Calculated properties

Within PBE, lutetium (Lu) (P6$_{3}$/mmc, No. 194) is found to have a unit cell volume of 57.95 Å³ and a number of atoms in the cell of 2. Within PBEsol, Pd$_{3}$Pt$_{3}$Y$_{2}$ (Pmmm, No. 47) is found to have a unit cell volume of 133.6 Å³, a number of atoms in the cell of 8 and a volume per atom of 16.70 Å³. Within HSE06, HfO$_{12}$Sr$_{4}$Ti$_{3}$ (P4/mnc, No. 128) is found to have a unit cell volume of 491.6 Å³ and a number of formula units Z of 2. Within optB88-vdW, Ir$_{2}$Ni (P$\bar{3}$m1, No. 164) is found to have a unit cell volume of 40.67 Å³, a number of formula units Z of 1 and a volume per atom of 13.56 Å³. Within r2SCAN, D019 trititanium aluminide is found to have a unit cell volume of 132.5 Å³, a number of atoms in the cell of 8 and a volume per atom of 16.56 Å³. Within r2SCAN, Mo$_{4}$O$_{11}$Sr$_{4}$ (P4/mmm, No. 123) is found to have a unit cell volume (19 atoms) of 249.8 Å³ and a volume per atom of 13.15 Å³. Within r2SCAN+rVV10, chromium(II) iodide (CrI$_{2}$) (I4$_{1}$/amd, No. 141) is found to have a unit cell volume (24 atoms) of 797.5 Å³. HfVW$_{2}$ (Cmmm, No. 65) was studied in HSE06, where its unit cell volume (Z = 2) equals 130.5 Å³. CaSb2TiO6 (R3) was studied in MS1, where its unit cell volume (hexagonal axes) equals 464.0 Å³ and its number of atoms in the cell equals 30. AsMg$_{2}$Rb$_{2}$Sb (P4mm, No. 99) was studied in r2SCAN, where its unit cell volume equals 188.4 Å³ and its number of formula units Z equals 1. Within MACE-MPA-0 (machine-learned potential), platinum digermanide (PtGe$_{2}$) (Cmce, No. 64) is found to have a unit cell volume (Z = 8) of 430.1 Å³ and a volume per atom of 17.92 Å³. Within SevenNet-l3i5 (machine-learned potential), In2CN2O2 (P-3m1) is found to have a unit cell volume of 91.20 Å³ and a number of atoms in the cell of 7. Within r2SCAN, keithconnite (Pd$_{20}$Te$_{7}$) is found to have a unit cell volume (hexagonal axes) of 1394 Å³ and a number of formula units Z of 3. wurtzite InSb (P63mc) was studied in PBEsol, where its unit cell volume equals 137.5 Å³ and its number of formula units Z equals 2. Within PET-OMAD-S (machine-learned potential), Ge$_{4}$PbSi$_{3}$ (Pmm2, No. 25) is found to have a unit cell volume of 186.8 Å³, a number of formula units Z of 1 and a volume per atom of 23.35 Å³. Within r2SCAN, AsBaMn$_{2}$Sb (I4mm, No. 107) (remark: not the ground state; doubtful: it relaxed to a cell whose proportions differ from the given one's by over 8%) is found to have a unit cell volume of 263.8 Å³ and a number of atoms in the cell of 10. As$_{4}$Hg$_{2}$SiSn (I$\bar{4}$, No. 82) was studied in PBEsol, where its unit cell volume equals 414.6 Å³ and its number of atoms in the cell equals 16. Ti2MnAu9 (P4/mmm) was studied in PBEsol, where its unit cell volume equals 201.5 Å³, its number of formula units Z equals 1 and its volume per atom equals 16.79 Å³. CNbPbSn (R3m, No. 160) was studied in r2SCAN+rVV10, where its unit cell volume (hexagonal axes, 12 atoms) equals 270.2 Å³. Within r2SCAN, GaAl3As3Sb (P3m1) is found to have a unit cell volume (8 atoms) of 195.5 Å³ and a volume per atom of 24.43 Å³. Al$_{5}$As$_{2}$N$_{2}$Sb (R3m, No. 160) was studied in HSE06, where its unit cell volume (hexagonal axes, 30 atoms) equals 549.9 Å³ and its volume per atom equals 18.33 Å³. Within PET-OMat-S (machine-learned potential), Ag$_{6}$Co$_{5}$Cu (P3m1, No. 156) is found to have a unit cell volume of 174.6 Å³, a number of formula units Z of 1 and a volume per atom of 14.55 Å³. rock-salt barium oxide (Fm$\bar{3}$m, No. 225) was studied in LDA, where its unit cell volume (8 atoms) equals 162.5 Å³. Within PET-OMat-S (machine-learned potential), Cd$_{4}$MgSe$_{5}$ (I$\bar{4}$, No. 82) is found to have a unit cell volume of 585.3 Å³ and a number of formula units Z of 2. Within r2SCAN, Bi$_{6}$O$_{18}$TeTi$_{3}$ (P1, No. 1) is found to have a unit cell volume (28 atoms) of 367.1 Å³. Within HSE06, NiRu3Co4 (C222) (remark: doubtful) is found to have a unit cell volume (16 atoms) of 203.3 Å³. Within rVV10, MoSe$_{3}$TeZr (P3m1, No. 156) is found to have a unit cell volume (6 atoms) of 147.8 Å³. rhombohedral LaAlO3 (R-3c) was studied in SevenNet-0 (machine-learned potential), where its unit cell volume (hexagonal axes) equals 334.4 Å³ and its number of formula units Z equals 6. AuW$_{2}$ (I4/mmm, No. 139) was studied in EAM (force field) (remark: doubtful: it relaxed to a cell whose proportions differ from the given one's by over 8%), where its unit cell volume (Z = 2) equals 106.9 Å³. AlLiS$_{4}$Si (Pc, No. 7) was studied in r2SCAN, where its unit cell volume (Z = 2) equals 297.4 Å³ and its volume per atom equals 21.24 Å³. Cu$_{2}$GeO$_{6}$Sn (R3, No. 146) was studied in PBE, where its unit cell volume (hexagonal axes) equals 329.0 Å³, its number of formula units Z equals 3 and its volume per atom equals 10.97 Å³. LiAgMnTe2 (P-42m) was studied in r2SCAN, where its unit cell volume equals 268.9 Å³ and its number of formula units Z equals 2.